Computed values

r2SCAN gives Mg4FeO5 in P-1 an average iron spin moment with its induced spin polarisation included of 3.95 μ_B.

PBEsol predicts that F6 Fe1 Nb1 in Fm-3m has a lowest Γ-point phonon frequency excluding acoustic modes (imaginary reported as negative) of 37.09 cm⁻¹.

r2SCAN gives LaGe3N5 in P212121 a theoretical lowest direct bandgap of 3.10 eV.

r2SCAN+rVV10 predicts that ordered AlSb0.75As0.25 in P6_3mc has a total magnetic moment per atom of 0.00 μB per atom.

r2SCAN gives Al3 Cu1 La4 O12 in Im-3m a largest sphere-integrated spin magnetisation of 1.08 μ_B.

PET-OMat-S (machine-learned potential) predicts that ordered Cd0.5Zn0.5S0.25Te0.75 in Pm (lattice parameters set to Hg2Zn2STe3 values) (remark: without LO-TO splitting) has a top zone-centre optical mode of 228 cm⁻¹.

r2SCAN gives a self-trapped hole (STH) in C1 N2 Zn1 in I-42d an E_trap of 0.07 eV, an E_t − E_v of 1.15 eV and an energy cost of the lattice distortion of 1.08 eV.

r2SCAN+U+rVV10 gives Mo(SO4)2 in P-1 an average Bader volume of Mo of 11.8 Å³, an average Bader volume of S of 3.6 Å³ and an average Bader volume of O of 15.1 Å³.

r2SCAN predicts that Ir1 O3 in R-3c (-2% biaxial strain parallel to (11-20)) has a density of states within about 0.2 eV of the Fermi energy of 0.423 states/eV per atom, an E_strained − E_unstrained of 9.235 meV/atom and an average in-plane normal stress (+ tensile, − compressive) of -6.746 GPa.

r2SCAN with HSE06 band edges predicts that O vacancy in Sr6Y2Al4O15 in C2 (site 4c at 0.07 0.61 0.69, in the growth that favours it most) (remark: further charges may be stable; From another starting structure this defect rearranged the whole cell, so a lower form exists, its energies are upper limits, and its levels may be wrong) has a defect formation energy at the valence band maximum (q = +1) of -3.24 eV and a defect formation energy at the valence band maximum (q = 0) of 0.50 eV.

r2SCAN gives Al1 Hf1 Ir1 Zn1 in F-43m an average volume per atom of 15.7 Å³/atom.

PBEsol gives Pd5GeSi4 in P4/mmm (on the lattice of Ru5GeSi4) (remark: doubtful) a density of states within about 0.2 eV of the Fermi energy of 0.303 states/eV per atom.